DFT results

We ran r²SCAN+rVV10 on Ba3ThSe7 (Imm2) (at 600 K) and found that its cubic forces at classical thermal displacements percent of harmonic is 30, its four phonon percent of heat carrying phonons scattering is 13 and its tunnelling percent of conductivity is 21.
We ran r²SCAN+U on MoO$_{2}$Te (#2) (at 300 K) and found that its cubic forces at classical thermal displacements percent of harmonic is 18, its four phonon percent of heat carrying phonons scattering is 12 and its tunnelling percent of conductivity is 2.
When MgTe$_{6}$O$_{13}$ (#148) (at 300 K) is calculated with r2SCAN meta-GGA, the cubic forces at classical thermal displacements percent of harmonic is 15, the four phonon percent of heat carrying phonons scattering is 10 and the tunnelling percent of conductivity is 27.
We ran r2SCAN meta-GGA on Bi2Ga2Al2O9 (Pbam) (at 300 K) and found that its cubic forces at classical thermal displacements percent of harmonic is 14, its four phonon percent of heat carrying phonons scattering is 6 and its tunnelling percent of conductivity is 7.
When ScBa$_{2}$HO$_{3}$ (#107) (at 300 K) is calculated with r2SCAN meta-GGA, the cubic forces at classical thermal displacements percent of harmonic is 14, the four phonon percent of heat carrying phonons scattering is 9 and the tunnelling percent of conductivity is 3.
We ran r²SCAN+rVV10 on Cs2Ge2S5 (C2/c) (at 300 K) and found that its cubic forces at classical thermal displacements percent of harmonic is 20, its four phonon percent of heat carrying phonons scattering is 14 and its tunnelling percent of conductivity is 33.
When InAuS$_{2}$ (#194) (at 600 K) is calculated with r2SCAN meta-GGA, the cubic forces at classical thermal displacements percent of harmonic is 28, the four phonon percent of heat carrying phonons scattering is 19 and the tunnelling percent of conductivity is 4.
When Ti$_{2}$O$_{9}$P$_{2}$ (#2) (at 600 K) is calculated with r2SCAN meta-GGA, the cubic forces at classical thermal displacements percent of harmonic is 19.
When Cs3B6H12Se4Br (P63mc) (at 300 K) is calculated with r2SCAN meta-GGA, the cubic forces at classical thermal displacements percent of harmonic is 17.
We ran r2SCAN meta-GGA on α-Sr$_{3}$P$_{2}$O$_{8}$ (at 300 K) and found that its cubic forces at classical thermal displacements percent of harmonic is 14.
We ran r²SCAN+rVV10 on InGeTe3 (P-31m) (at 600 K) and found that its cubic forces at classical thermal displacements percent of harmonic is 28, its four phonon percent of heat carrying phonons scattering is 12 and its tunnelling percent of conductivity is 14.
We ran r2SCAN meta-GGA on AlInCaS$_{4}$ (#63) (at 300 K) and found that its cubic forces at classical thermal displacements percent of harmonic is 20, its four phonon percent of heat carrying phonons scattering is 19 and its tunnelling percent of conductivity is 4.